Computed values

At the r²SCAN+U level, βI-Li2CoSiO4 shows an energy above hull of 0.0 meV/atom and a density of 3.34 g/cm³.
At the r²SCAN level, Ac2AsH2I in P-3m1 shows an energy above hull of 0.0 meV/atom, a cohesive energy of 3.98 eV/atom, a density of 7.35 g/cm³ and a formation energy with spin-orbit coupling of -1.333 eV/atom.
According to r²SCAN+rVV10, C24H20N4O4 in P-1 has an energy above hull of 182 meV/atom, a cohesive energy of 5.23 eV/atom and a density of 1.49 g/cm³.
According to r²SCAN, Ag2FeSiS4 in Pc has an energy above hull of 6 meV/atom, a cohesive energy of 3.86 eV/atom and a density of 4.26 g/cm³. Experiment gives Ag2FeSiS4 (monoclinic) a density of 4.242 g/cm³ (single crystal, calculated from X-ray cell).
According to r²SCAN+rVV10, Rb3AuCl2 in I4/mmm has an energy above hull of 51 meV/atom, a cohesive energy of 3.04 eV/atom, a density of 3.95 g/cm³ and a formation energy with spin-orbit coupling of -1.534 eV/atom.
According to r²SCAN+rVV10, NaYZnCl6 in P-31c has an energy above hull of 22 meV/atom, a cohesive energy of 3.81 eV/atom and a density of 2.92 g/cm³.
At the r²SCAN+U level, Tl2NiO4 in Ima2 shows an energy above hull of 172 meV/atom, a density of 9.05 g/cm³ and a formation energy with spin-orbit coupling of -0.776 eV/atom.
At the r²SCAN level, weberite-type Gd3NbO7 in Cmcm shows an energy above hull of 0.0 meV/atom, a cohesive energy of 7.05 eV/atom and a density of 7.49 g/cm³.
According to r²SCAN, NaAl5Ti2O12 in Pbam has an energy above hull of 0.0 meV/atom, a cohesive energy of 6.36 eV/atom and a density of 3.64 g/cm³. In experiments on NaAl5Ti2O12 (Pbam), the density is 3.6 g/cm³ (single crystal, X-ray density, Weissenberg X-ray diffraction).
At the r²SCAN+rVV10 level, ReOCl4 in P21/c shows an energy above hull of 0.0 meV/atom, a cohesive energy of 3.75 eV/atom, a density of 4.02 g/cm³ and a formation energy with spin-orbit coupling of -1.057 eV/atom. Measurements on ReOCl4 (phase not stated) find a density of 3.76 g/cm³.
According to r²SCAN+rVV10, HgAsS2Br in P21/m has an energy above hull of 54 meV/atom, a cohesive energy of 2.55 eV/atom, a density of 5.32 g/cm³ and a formation energy with spin-orbit coupling of -0.261 eV/atom.
According to r²SCAN, Bi2O3 in P21/c has an energy above hull of 10 meV/atom, a cohesive energy of 3.89 eV/atom, a density of 9.17 g/cm³ and a formation energy with spin-orbit coupling of -1.106 eV/atom. As measured, Bi2O3 (monoclinic, P21/c) has a cohesive energy of 3.573 eV per atom (0 K) and a formation enthalpy of -1.19 eV/atom (298 K). As measured, Bi2O3 (α (bismite), P21/c) has a density of 9.371 g/cm³ (X-ray).
At the r²SCAN+U level, Li2Mn3SnO8 in Cmc21 shows an energy above hull of 11 meV/atom, a density of 4.88 g/cm³ and a formation energy with spin-orbit coupling of -2.072 eV/atom.
According to r²SCAN+U, CsFeVF6 in Imma has an energy above hull of 0.0 meV/atom and a density of 4.05 g/cm³.
At the r²SCAN+rVV10 level, Cs2SrI2Cl2 in I4/mmm shows an energy above hull of 22 meV/atom, a cohesive energy of 3.55 eV/atom, a density of 3.73 g/cm³ and a formation energy with spin-orbit coupling of -2.256 eV/atom.
At the r²SCAN+U level, CaCo2F6 in P-31m shows an energy above hull of 26 meV/atom and a density of 3.83 g/cm³.
According to r²SCAN, Cs3As5O9 in P31m has an energy above hull of 0.0 meV/atom, a cohesive energy of 4.01 eV/atom and a density of 3.95 g/cm³.
At the r²SCAN level, CdBeO2 in I-42d shows an energy above hull of 108 meV/atom, a cohesive energy of 4.65 eV/atom and a density of 6.15 g/cm³.
According to r²SCAN+rVV10, C13H17N3O in P21 has an energy above hull of 177 meV/atom, a cohesive energy of 4.73 eV/atom and a density of 1.33 g/cm³.
According to r²SCAN, Ag2SeO3 in P21/c has an energy above hull of 0.0 meV/atom, a cohesive energy of 3.36 eV/atom and a density of 6.53 g/cm³. When Ag2SeO3 (P21/c) is measured, the density is 5.93 g/cm³ (298 K).
According to r²SCAN+U, SrCaMn(PO4)2 in P-1 has an energy above hull of 16 meV/atom and a density of 3.69 g/cm³.
According to r²SCAN+rVV10, LiGdPo2 in R-3m has an energy above hull of 0.0 meV/atom, a cohesive energy of 3.92 eV/atom, a density of 7.80 g/cm³ and a formation energy with spin-orbit coupling of -1.121 eV/atom.
According to r²SCAN, Ba2CuZn2P3 in P63/mmc has an energy above hull of 27 meV/atom, a cohesive energy of 3.47 eV/atom and a density of 5.17 g/cm³.
At the r²SCAN+rVV10 level, Bi2TeSI2 in Pm shows an energy above hull of 30 meV/atom, a cohesive energy of 2.69 eV/atom, a density of 6.27 g/cm³ and a formation energy with spin-orbit coupling of -0.332 eV/atom.
According to r²SCAN+rVV10, Cs6AuI2Br3 in C2/m has an energy above hull of 59 meV/atom, a cohesive energy of 2.94 eV/atom, a density of 4.12 g/cm³ and a formation energy with spin-orbit coupling of -1.609 eV/atom.
According to r²SCAN, Ca2Cu3O5 in Immm has an energy above hull of 62 meV/atom, a cohesive energy of 4.71 eV/atom and a density of 5.20 g/cm³.
According to r²SCAN, SrB2O4 in Pbcn has an energy above hull of 7 meV/atom, a cohesive energy of 6.56 eV/atom and a density of 3.34 g/cm³.
At the r²SCAN level, Ce3Si2S8Br in C2/c shows an energy above hull of 0.0 meV/atom, a cohesive energy of 5.05 eV/atom and a density of 4.01 g/cm³. Measurements on it find a density of 4.087 g/cm³ (monoclinic, single crystal, X-ray density).
According to r²SCAN+U, Pu2Br3Cl in C2/m has an energy above hull of 0.0 meV/atom and a density of 6.23 g/cm³.
According to r²SCAN+U, Ba2ThPuO6 in C2/m has an energy above hull of 10 meV/atom and a density of 7.99 g/cm³.
According to r²SCAN, KNaOsF6 in P312 has an energy above hull of 41 meV/atom, a cohesive energy of 4.16 eV/atom, a density of 3.97 g/cm³ and a formation energy with spin-orbit coupling of -2.472 eV/atom.
At the r²SCAN+rVV10 level, HgTeI in C2/m shows an energy above hull of 21 meV/atom, a cohesive energy of 1.80 eV/atom, a density of 6.85 g/cm³ and a formation energy with spin-orbit coupling of -0.237 eV/atom.